Calculated properties

Crystal  Functional  Unit cell volume [Å³]  Number of formula units Z  Volume per atom [Å³]
fct CoPt  MEAM (force field)  27.01  1  13.50